DFT results

strontium orthogermanate [Ama2] was studied in DFT (r2SCAN), where its nearest neighbours (Ge–O) equals 1.76 Å and its nearest neighbours (Sr–O) equals 2.35 Å.

Within r2SCAN+U, cubic strontium nickelate is found to have an electrons per atom (filled shells, Ni 3d) of 8.0, a band centre from the Fermi level (filled shells, Ni 3d) of -3.70 eV, an electrons per atom (filled shells, O 2p) of 5.0 and a band centre from the Fermi level (filled shells, O 2p) of -2.29 eV.

Na<sub>8</sub>P<sub>2</sub>S [C2/m] was studied in DFT (r2SCAN), where its field gradient Vzz (P) equals -1.62 ×10²¹ V/m², its field gradient's asymmetry (P) equals 0.80, its field gradient Vzz (S) equals -0.84 ×10²¹ V/m², its field gradient's asymmetry (S) equals 0.60, its quadrupole coupling size (S) equals 1.42 MHz and its highest NQR line (S) equals 0.750 MHz.

Within DFT (PBEsol), ZrInGa2 [I-4m2] is found to have a resistivity times mean free path, ρλ (mean over directions) of 16.36 10⁻¹⁶ Ω m², a resistivity times mean free path, ρλ (in the basal plane) of 15.77 10⁻¹⁶ Ω m², a resistivity times mean free path, ρλ (along c) of 17.68 10⁻¹⁶ Ω m², a Poisson's ratio (Hill average) of 0.226, a longitudinal speed of sound in a polycrystal of 4.996 km/s and a transverse speed of sound in a polycrystal of 2.972 km/s.

Within DFT (r2SCAN), the (10-11) surface of Sc<sub>3</sub>IrGa<sub>5</sub> [P-62m] (terminated by a half layer of Ga, with Sc beneath) is found to have a work function of 3.65 eV.

Bi<sub>2</sub>AlS<sub>4</sub>Cl [C2/m] was studied in r2SCAN+rVV10, where its electron effective mass equals 0.38 m_e.

zinc-blende BeSe [F-43m] was studied in DFT (r2SCAN), where its elastic constant (C11) equals 135 GPa, its elastic constant (C12) equals 52.4 GPa and its elastic constant (C44) equals 70.7 GPa.

Zr2Ti3Bi2 [C2/m] was studied in DFT (r2SCAN), where its electrons per atom (filled shells, Bi 6p) equals 3.8 and its band centre from the Fermi level (filled shells, Bi 6p) equals -3.52 eV.

Within DFT (r2SCAN), MoRu<sub>2</sub> [C2/m] is found to have a width of hyperbolic range of 0.00 eV and a mean interband ε2 from 800 to 2500 nm of 75.

TlCuTiTe<sub>3</sub> [P2<sub>1</sub>/m] was studied in r2SCAN+rVV10, where its shear modulus equals 17.3 GPa, its Young's modulus equals 44.8 GPa, its Poisson ratio equals 0.29, its density equals 7.16 g/cm³, its hydrostatic bulk modulus equals 34.8 GPa and its universal anisotropy index equals 1.7.

Experiment gives LiF (Fm-3m) a refractive index of 1.38 (at 2000 nm, 298 K). lithium fluoride was studied in revPBE (remark: of the electrons alone, at long wavelengths), where its refractive index equals 1.42 and its birefringence equals 0.000.

Li<sub>4</sub>GaRuO<sub>6</sub> [C2] was studied in DFT (r2SCAN), where its Curie Weiss temperature equals -137 K.

zincblende magnesium sulphide was studied in ensemble Monte Carlo (on r2SCAN's valleys corrected by HSE06), where its fall of the electrons' velocity between the field of its maximum and twice that field equals 6 %, its maximum drift velocity of electrons equals 1.62 10⁷ cm/s, its field at which electrons reach 90% of their maximum velocity equals 120 kV/cm, its electron mobility along the field by Monte Carlo equals 270 cm²/(V s), its mean energy of electrons at 100 kV/cm equals 0.080 eV and its mean velocity of electrons over their first 50 nm at 100 kV/cm equals 1.23 10⁷ cm/s.

Ba<sub>4</sub>PtO<sub>6</sub> [R-3c] was studied in DFT (r2SCAN), where its static dielectric constant equals 17.7.

Within DFT (r2SCAN), Tl<sub>5</sub>As [C2/m] is found to have a volume of 29.2 Å³/atom.

Sc<sub>2</sub>GaGeO<sub>2</sub> [P-4m2] was studied in DFT (PBEsol), where its magnetic moment equals 0.00 μB/atom.